First-principles data

According to r²SCAN, TaRuPd2 in P4/mmm has a shear modulus of 122 GPa, a Young's modulus of 315 GPa, a Poisson ratio of 0.29, a density of 13.8 g/cm³, a hydrostatic bulk modulus of 253 GPa and a universal anisotropy index of 0.47.

At the r²SCAN level, tetragonal La2Mo2N5 in P4/mmm, tetragonal shows a shear modulus of 104 GPa, a Young's modulus of 266 GPa, a Poisson ratio of 0.28, a density of 7.34 g/cm³, a hydrostatic bulk modulus of 194 GPa and a universal anisotropy index of 0.53.

According to r²SCAN, rhombohedral Zr2PTe in R3m, rhombohedral has a shear modulus of 62.0 GPa, a Young's modulus of 156 GPa, a Poisson ratio of 0.26, a density of 6.57 g/cm³, a hydrostatic bulk modulus of 107 GPa and a universal anisotropy index of 0.42.

According to r²SCAN, orthorhombic Ba3ZnGa2 in Cmmm, orthorhombic has a shear modulus of 15.9 GPa, a Young's modulus of 39.4 GPa, a Poisson ratio of 0.24, a density of 5.04 g/cm³, a hydrostatic bulk modulus of 25.1 GPa and a universal anisotropy index of 0.90.

According to LDA, zinc-blende aluminum arsenide has a shear modulus of 41 GPa and a Young's modulus of 105 GPa. Experimentally, it has a shear modulus of 42.4 GPa and a Young's modulus of 116 GPa.

At the r²SCAN+rVV10 level, marcasite-type iron diphosphide in Pnnm, orthorhombic shows a shear modulus of 172 GPa and a Young's modulus of 398 GPa.

According to r²SCAN, cubic CuNi5S8 in F-43m, cubic has a shear modulus of 42.3 GPa, a Young's modulus of 112 GPa, a Poisson ratio of 0.32, a density of 4.77 g/cm³, a hydrostatic bulk modulus of 105 GPa and a universal anisotropy index of 0.18.

According to r²SCAN+rVV10, orthorhombic Ge4Se9 in Pca21, orthorhombic has a shear modulus of 10.0 GPa, a Young's modulus of 24.4 GPa, a Poisson ratio of 0.22, a density of 4.38 g/cm³, a hydrostatic bulk modulus of 12.0 GPa and a universal anisotropy index of 2.7.

According to r²SCAN, orthorhombic Hf2AlSi2 in Immm, orthorhombic has a shear modulus of 88.0 GPa, a Young's modulus of 220 GPa, a Poisson ratio of 0.25, a density of 8.81 g/cm³, a hydrostatic bulk modulus of 147 GPa and a universal anisotropy index of 0.49.

According to r²SCAN, tetragonal MnNi2 in I41/amd, tetragonal has a shear modulus of 85 GPa and a Young's modulus of 220 GPa.

According to r²SCAN+U, monoclinic Ba2CaCuMn2F14 in C2/c, monoclinic has a shear modulus of 28.8 GPa, a Young's modulus of 74.4 GPa, a Poisson ratio of 0.29, a density of 4.58 g/cm³, a hydrostatic bulk modulus of 59.4 GPa and a universal anisotropy index of 0.20.

At the r²SCAN level, alpha-lithium orthoborate shows a shear modulus of 45.2 GPa, a Young's modulus of 114 GPa, a Poisson ratio of 0.26, a density of 2.20 g/cm³, a hydrostatic bulk modulus of 77.3 GPa and a universal anisotropy index of 0.98.

At the r²SCAN level, tetragonal Na2Au in I4/mcm, tetragonal shows a shear modulus of 12.1 GPa, a Young's modulus of 31.5 GPa, a Poisson ratio of 0.30, a density of 5.40 g/cm³, a hydrostatic bulk modulus of 26.2 GPa and a universal anisotropy index of 0.75.

At the r²SCAN level, trigonal Zr9C2N4 in P-3c1, trigonal shows a shear modulus of 100 GPa and a Young's modulus of 257 GPa.

At the r²SCAN level, tetragonal RbLi2Au4 in P4/mmm, tetragonal shows a shear modulus of 17 GPa and a Young's modulus of 47 GPa.

At the r²SCAN level, cubic calcium hexafluorozirconate shows a shear modulus of 24 GPa and a Young's modulus of 64 GPa.

According to r²SCAN, tetragonal ReNi in P4/mmm, tetragonal has a shear modulus of 117 GPa and a Young's modulus of 312 GPa.

According to r²SCAN, Pd2Te in Pnma has a shear modulus of 17.4 GPa, a Young's modulus of 49.5 GPa, a Poisson ratio of 0.43, a density of 9.89 g/cm³, a hydrostatic bulk modulus of 107 GPa and a universal anisotropy index of 7.3.

According to r²SCAN, monoclinic Cu2ZnSnSe3S in Cm, monoclinic has a shear modulus of 27.8 GPa, a Young's modulus of 73.4 GPa, a Poisson ratio of 0.32, a density of 5.42 g/cm³, a hydrostatic bulk modulus of 67.2 GPa and a universal anisotropy index of 0.89.

According to r²SCAN+rVV10, tetragonal CaBiO2I in I4mm, tetragonal has a shear modulus of 29 GPa and a Young's modulus of 73 GPa.